Within r2SCAN with HSE06 band edges, Ca on Sr's site in SrCa5O6 [C2/m] (in the growth that favours it most) (remark: Its formation energy is below zero at every Fermi level, so either the crystal takes up this defect in bulk, or a competing phase that would limit it isn't listed) is found to have a ΔEf(q = 0) with the Fermi energy at the VBM of -0.17 eV.
Within r2SCAN with HSE06 band edges, interstitial O in brookite TiO2 [Pbca] (in the growth that favours it most) (remark: further charges may be stable) is found to have a ΔEf(q = +1) with the Fermi energy at the VBM of 1.84 eV, a ΔEf(q = 0) with the Fermi energy at the VBM of 2.89 eV and a ΔEf(q = -1) with the Fermi energy at the VBM of 6.29 eV.
Within r2SCAN with HSE06 band edges, Cr on Sn's site in NaSn2(PO4)3 [R-3c] (in the growth that favours it most) is found to have a ΔEf(q = 0) with the Fermi energy at the VBM of 0.86 eV and a ΔEf(q = -1) with the Fermi energy at the VBM of 3.00 eV.
Interstitial Ca in CaY2O4 [Cmcm] (in the growth that favours it most) was studied in r2SCAN with HSE06 band edges (remark: further charges may be stable), where its ΔEf(q = +2) with the Fermi energy at the VBM equals -3.87 eV.
Within r2SCAN with HSE06 band edges, Sb on Sn's site in Ba4Sn3O10 [I4/mmm] (site 4e at 0 0 0.14, in the growth that favours it most) (remark: further charges may be stable) is found to have a ΔEf(q = +1) with the Fermi energy at the VBM of -3.01 eV.
Gd on Ag's site in BaAgScSe3 [P21/m] (in the growth that favours it most) was studied in r2SCAN+rVV10 with HSE06 band edges (remark: further charges may be stable), where its ΔEf(q = +1) with the Fermi energy at the VBM equals 2.94 eV and its ΔEf(q = 0) with the Fermi energy at the VBM equals 4.33 eV.
Within r2SCAN with HSE06 band edges, K on Ba's site in Ba4Ta2O9 [P63/m] (site 4f at 1/3 2/3 0.13, in the growth that favours it most) (remark: further charges may be stable) is found to have a ΔEf(q = +1) with the Fermi energy at the VBM of 0.26 eV, a ΔEf(q = 0) with the Fermi energy at the VBM of 1.32 eV and a ΔEf(q = -1) with the Fermi energy at the VBM of 2.34 eV.
Within r2SCAN with HSE06 band edges, the point defect Mg_Ga in GaCuOS [P2₁/c, No. 14] (in the growth that favours it most) is found to have a ΔEf(q = 0) with the Fermi energy at the VBM of 1.11 eV and a ΔEf(q = -1) with the Fermi energy at the VBM of 1.24 eV.
Within r2SCAN with HSE06 band edges, S on Zn's site in Zn2SeS [P-4m2] (in the growth that favours it most) is found to have a ΔEf(q = +2) with the Fermi energy at the VBM of 1.97 eV, a ΔEf(q = +1) with the Fermi energy at the VBM of 1.98 eV, a ΔEf(q = 0) with the Fermi energy at the VBM of 2.45 eV, a ΔEf(q = -1) with the Fermi energy at the VBM of 4.14 eV and a ΔEf(q = -2) with the Fermi energy at the VBM of 5.95 eV.
Within r2SCAN with HSE06 band edges, Li on Sr's site in SrSeO4 [P21/c] (in equilibrium with the phases into which the crystal would decompose) is found to have a ΔEf(q = +1) with the Fermi energy at the VBM of 1.95 eV, a ΔEf(q = 0) with the Fermi energy at the VBM of 2.55 eV and a ΔEf(q = -1) with the Fermi energy at the VBM of 4.27 eV.
Within r2SCAN with HSE06 band edges, the point defect Znᵢ in zinc oxysulphate [P2₁/m, No. 11] (in the growth that favours it most) (remark: further charges may be stable) is found to have a ΔEf(q = +2) with the Fermi energy at the VBM of -3.68 eV and a ΔEf(q = 0) with the Fermi energy at the VBM of 3.32 eV.
Within r2SCAN+rVV10 with HSE06 band edges, the point defect Ba_Cs in AgCsO [I4/mmm, No. 139] (in the growth that favours it most) (remark: further charges may be stable) is found to have a ΔEf(q = 0) with the Fermi energy at the VBM of 2.10 eV.
Within r2SCAN with HSE06 band edges, the point defect Li_Cu in red copper oxide [Pn3̄m, No. 224] (in the growth that favours it most) is found to have a ΔEf(q = 0) with the Fermi energy at the VBM of 0.32 eV.
Within r2SCAN with HSE06 band edges, the point defect S_N in Hf₂N₂S [Immm, No. 71] (in the growth that favours it most) is found to have a ΔEf(q = +1) with the Fermi energy at the VBM of -0.67 eV, a ΔEf(q = 0) with the Fermi energy at the VBM of 2.04 eV, a ΔEf(q = -1) with the Fermi energy at the VBM of 4.80 eV, a ΔEf(q = -2) with the Fermi energy at the VBM of 7.65 eV and a ΔEf(q = -3) with the Fermi energy at the VBM of 10.72 eV.
Within r2SCAN with HSE06 band edges, the point defect V_Hf in Hf₂BaO₅ [C2/m, No. 12] (site 4i at 0.29 0 0.13, in the growth that favours it most) is found to have a ΔEf(q = +2) with the Fermi energy at the VBM of 5.33 eV, a ΔEf(q = -1) with the Fermi energy at the VBM of 4.87 eV, a ΔEf(q = -3) with the Fermi energy at the VBM of 8.21 eV and a ΔEf(q = -4) with the Fermi energy at the VBM of 9.78 eV.
Within r2SCAN with HSE06 band edges, O vacancy in Hf3ZrO8 [P1] (site 1a at 0.34 0.64 0.6, in the growth that favours it most) (remark: further charges may be stable) is found to have a ΔEf(q = +2) with the Fermi energy at the VBM of -6.25 eV, a ΔEf(q = +1) with the Fermi energy at the VBM of -2.73 eV and a ΔEf(q = 0) with the Fermi energy at the VBM of 1.32 eV.
The point defect Ga_S in GaAuS₂ [Cc, No. 9] (site 4a at 0.17 0.38 0.18, in the growth that favours it most) was studied in r2SCAN with HSE06 band edges (remark: further charges may be stable), where its ΔEf(q = -3) with the Fermi energy at the VBM equals 8.71 eV.
Within r2SCAN with HSE06 band edges, the point defect N_O in Bi₂Sr₂O₅ [P2₁/m, No. 11] (site 2e at 0.52 0.25 0.75, in the growth that favours it most) is found to have a ΔEf(q = +3) with the Fermi energy at the VBM of 1.38 eV, a ΔEf(q = +2) with the Fermi energy at the VBM of 1.49 eV, a ΔEf(q = 0) with the Fermi energy at the VBM of 3.22 eV and a ΔEf(q = -1) with the Fermi energy at the VBM of 4.56 eV.
The point defect V_Ag in rock-salt silver monochloride [Fm3̄m, No. 225] (in the growth that favours it most) was studied in r2SCAN with HSE06 band edges (remark: further charges may be stable; The perfect crystal gains by a distortion that a defect or a carrier set off in another calculation, so it is probably unstable at 0 K, and these numbers are for the undistorted form), where its ΔEf(q = 0) with the Fermi energy at the VBM equals 0.98 eV and its ΔEf(q = -1) with the Fermi energy at the VBM equals 1.40 eV.
Within r2SCAN+rVV10 with HSE06 band edges, the point defect Iᵢ in lead bromoiodide [Pnma, No. 62] (in the growth that favours it most) (remark: further charges may be stable) is found to have a ΔEf(q = +3) with the Fermi energy at the VBM of 0.90 eV, a ΔEf(q = +2) with the Fermi energy at the VBM of 0.99 eV, a ΔEf(q = +1) with the Fermi energy at the VBM of 1.36 eV, a ΔEf(q = 0) with the Fermi energy at the VBM of 3.69 eV and a ΔEf(q = -1) with the Fermi energy at the VBM of 5.29 eV.
Within r2SCAN with HSE06 band edges, the point defect S_O in molybdic anhydride [Pna2₁, No. 33] (site 4a at 0.2 0.29 0.46, in the growth that favours it most) (remark: further charges may be stable) is found to have a ΔEf(q = +4) with the Fermi energy at the VBM of -5.94 eV, a ΔEf(q = +3) with the Fermi energy at the VBM of -3.60 eV, a ΔEf(q = +2) with the Fermi energy at the VBM of -1.20 eV, a ΔEf(q = +1) with the Fermi energy at the VBM of 1.14 eV, a ΔEf(q = 0) with the Fermi energy at the VBM of 3.56 eV and a ΔEf(q = -1) with the Fermi energy at the VBM of 6.79 eV.
Sm vacancy in RbSmMo2O8 [Pbcn] (in the growth that favours it most) was studied in r2SCAN with HSE06 band edges (remark: further charges may be stable), where its ΔEf(q = +1) with the Fermi energy at the VBM equals 4.12 eV, its ΔEf(q = 0) with the Fermi energy at the VBM equals 5.12 eV, its ΔEf(q = -1) with the Fermi energy at the VBM equals 7.36 eV, its ΔEf(q = -2) with the Fermi energy at the VBM equals 9.81 eV and its ΔEf(q = -3) with the Fermi energy at the VBM equals 12.30 eV.
Within r2SCAN with HSE06 band edges, the point defect V_O in ReNa₃Rb₂O₆ [C2/m, No. 12] (site 4i at 0.3 0 0.67, in the growth that favours it most) (remark: further charges may be stable) is found to have a ΔEf(q = +2) with the Fermi energy at the VBM of -4.84 eV and a ΔEf(q = +1) with the Fermi energy at the VBM of -2.65 eV.
Within r2SCAN with HSE06 band edges, the point defect Li_Ca in heidornite (Na₂Ca₃B₅O₁₈S₂H₂Cl) (site 4e at 0 0.39 0.25, in the growth that favours it most) (remark: further charges may be stable) is found to have a ΔEf(q = 0) with the Fermi energy at the VBM of 1.78 eV and a ΔEf(q = -1) with the Fermi energy at the VBM of 3.72 eV.
The point defect Mg_Ga in Ga₂Sr₃P₄ [C2/c, No. 15] (in the growth that favours it most) was studied in r2SCAN with HSE06 band edges, where its ΔEf(q = +1) with the Fermi energy at the VBM equals 1.03 eV, its ΔEf(q = 0) with the Fermi energy at the VBM equals 0.98 eV and its ΔEf(q = -1) with the Fermi energy at the VBM equals 1.00 eV.
Within r2SCAN with HSE06 band edges, vanadium replacing indium in orthorhombic perovskite bismuth indate [Pna2₁, No. 33] (in the growth that favours it most) is found to have a ΔEf(q = -4) with the Fermi energy at the VBM of 16.10 eV.
Within r2SCAN+rVV10 with HSE06 band edges, P vacancy in In4AsP3 [Amm2] (site 4d at 0 0.25 0.62, in the growth that favours it most) (remark: further charges may be stable) is found to have a ΔEf(q = +3) with the Fermi energy at the VBM of 1.39 eV, a ΔEf(q = +2) with the Fermi energy at the VBM of 1.53 eV, a ΔEf(q = +1) with the Fermi energy at the VBM of 1.20 eV, a ΔEf(q = 0) with the Fermi energy at the VBM of 2.07 eV, a ΔEf(q = -1) with the Fermi energy at the VBM of 2.75 eV and a ΔEf(q = -2) with the Fermi energy at the VBM of 4.34 eV.
The point defect Hᵢ in Te₂SO₇ [Pmn2₁, No. 31] (in the growth that favours it most) was studied in r2SCAN+rVV10 with HSE06 band edges (remark: The perfect crystal gains by a distortion that a defect or a carrier set off in another calculation, so it is probably unstable at 0 K, and these numbers are for the undistorted form), where its ΔEf(q = +1) with the Fermi energy at the VBM equals -1.50 eV, its ΔEf(q = 0) with the Fermi energy at the VBM equals 1.60 eV and its ΔEf(q = -1) with the Fermi energy at the VBM equals 4.48 eV.
Within r2SCAN with HSE06 band edges, Fe on Ta's site in Ta9VO25 [I-4] (site 8g at 0.12 0.68 1.0, in the growth that favours it most) (remark: further charges may be stable) is found to have a ΔEf(q = +1) with the Fermi energy at the VBM of 1.90 eV, a ΔEf(q = 0) with the Fermi energy at the VBM of 3.00 eV, a ΔEf(q = -1) with the Fermi energy at the VBM of 4.22 eV and a ΔEf(q = -2) with the Fermi energy at the VBM of 5.78 eV.
The point defect O_S in FePS [P2₁/c, No. 14] (in the growth that favours it most) was studied in r2SCAN with HSE06 band edges (remark: further charges may be stable), where its ΔEf(q = +2) with the Fermi energy at the VBM equals 1.21 eV, its ΔEf(q = +1) with the Fermi energy at the VBM equals 1.81 eV, its ΔEf(q = 0) with the Fermi energy at the VBM equals 2.46 eV, its ΔEf(q = -1) with the Fermi energy at the VBM equals 3.32 eV and its ΔEf(q = -2) with the Fermi energy at the VBM equals 4.81 eV.
Within r2SCAN+rVV10 with HSE06 band edges, the point defect N_Te in AlCdCuTe₃ [Cm, No. 8] (site 2a at 0.15 0 0.88, in the growth that favours it most) is found to have a ΔEf(q = 0) with the Fermi energy at the VBM of 3.38 eV and a ΔEf(q = -1) with the Fermi energy at the VBM of 3.42 eV.
Within r2SCAN with HSE06 band edges, Ca on Zr's site in orthorhombic CaZrO3 [Pnma] (in the growth that favours it most) (remark: further charges may be stable) is found to have a ΔEf(q = 0) with the Fermi energy at the VBM of 4.14 eV, a ΔEf(q = -1) with the Fermi energy at the VBM of 4.82 eV and a ΔEf(q = -2) with the Fermi energy at the VBM of 6.13 eV.